Simulation summary

| compound | space group | case | functional | remark | result |
|---|---|---|---|---|---|
| TaCo3B2 | Imma | - | DFT (r2SCAN) | - | shear modulus 173 GPa; Young's modulus 432 GPa; Poisson ratio 0.25; density 10.9 g/cm³; hydrostatic bulk modulus 288 GPa; universal anisotropy index 0.20 |
| infinite-layer CaCuO2 | - | - | hybrid DFT (HSE06) | - | volume 12 Å³/atom |
| Ca2Au3Sn2 | R-3m | - | DFT (r2SCAN) | metallic, and in good metals electrons carry most of the heat | bulk over shear modulus 2.53; longitudinal sound speed 3.27 km/s; transverse sound speed 1.66 km/s; mean sound speed 1.86 km/s; Debye temperature 195 K; minimum lattice thermal conductivity 0.46 W/(m K) |
| HfZrSi | Fmmm | - | DFT (r2SCAN) | - | bulk modulus 140 GPa |
| TiVAl2 | P4/mmm | - | DFT (r2SCAN) | - | colour CIELAB (L*) 78; colour CIELAB (a*) -1; colour CIELAB (b*) 2; colour CIELAB (C*) 2 |
| BaMgS2 | Cmcm | - | hybrid DFT (HSE06) | - | electronic permittivity 4.35; refractive index 2.09; birefringence 0.030; reflectance below the gap 0.124; electronic polarisability 13.1 Å³ per formula unit |
| K2Be2AmF8 | R-3m | - | hybrid DFT (HSE06) | - | calculated band gap 2.5 eV |
| Ba2Pd2Ag | C2/c | - | DFT (r2SCAN) | - | field gradient Vzz (Ba) 9.50 ×10²¹ V/m²; field gradient's asymmetry (Ba) 0.43; quadrupole coupling size (Ba) 54.2 MHz; highest NQR line (Ba) 27.9 MHz; field gradient Vzz (Pd) 12.6 ×10²¹ V/m²; field gradient's asymmetry (Pd) 0.72 |
| LaNb7O12 | P21/c | Nb vacancy, site 4e at 0.16 0.13 0.62 | hybrid DFT (HSE06) | - | transition level above valence band (-1/-2) 0.86 eV; transition level below conduction band (-1/-2) 0.34 eV; transition level above valence band (-2/-3) 1.05 eV; transition level below conduction band (-2/-3) 0.15 eV |
| Pb2PtO6 | P42/mnm | (110) surface | DFT (r2SCAN) | - | work function 6.7 eV |
| PbClF(001)/PrOI(001) stack | - | - | r2SCAN+rVV10 with HSE06 band edges | 4f levels left out | valence offset (film less substrate) -0.89 eV |
| Cu2ZnSiSe4 | I-42m | - | DFT (r2SCAN) | - | elastic constant (C11) 98.8 GPa; elastic constant (C12) 58.7 GPa; elastic constant (C13) 58.6 GPa; elastic constant (C33) 97.5 GPa; elastic constant (C44) 43.0 GPa; elastic constant (C66) 42.4 GPa |
| AgTa(PO4)2 | C2/m | O 1s core level | hybrid DFT (HSE06) | - | binding energy from the valence band top 529.03 eV |
| SiNH6F | R3m | - | PET-OMAD-S+D3(BJ) (machine-learned potential) | - | lowest optical phonon at the zone centre (negative if imaginary) -274.6 cm⁻¹ |
| NiTa2O6 (nickel tantalate) | P4_2/mnm | rhodium on the nickel site, 1/4 substitution | DFT (r2SCAN) | doubtful: the moment doesn't fit the electron count, so bands are partly filled on this k-mesh | net spin moment of the cell 6.107 μB; largest spin moment on one atom 1.668 μB |
| KMnSe2 | I-4m2 | - | TM | - | density of states within about 0.2 eV of the Fermi level 0.392 states/eV per atom; mean Fermi velocity 3.494 10⁵ m/s; spin polarisation near the Fermi level 100 %; largest spin moment on one atom 3.809 μB |